HSE06, with the vacuum from r2SCAN+rVV10 run on TlOBr in No. 59, (001) face finished: surface IP_HSE06 = 7.76 eV, depth of the HSE06 conduction band edge below the vacuum level at the most stable surface = 6.06 eV
HSE06, with the vacuum from r2SCAN+rVV10 run on TaOI2 in No. 12, (100) face finished: surface IP_HSE06 = 5.45 eV, depth of the HSE06 conduction band edge below the vacuum level at the most stable surface = 3.78 eV
HSE06, with the vacuum from r2SCAN+rVV10 run on PbCd(BO3)2 in No. 148, (10-14) face finished: surface IP_HSE06 = 8.24 eV, depth of the HSE06 conduction band edge below the vacuum level at the most stable surface = 5.15 eV
HSE06, with the vacuum from r2SCAN+rVV10 run on Y(TeO3)F in P21/m, (100) surface finished: surface IP_HSE06 = 7.49 eV, depth of the HSE06 conduction band minimum below the vacuum level = 3.06 eV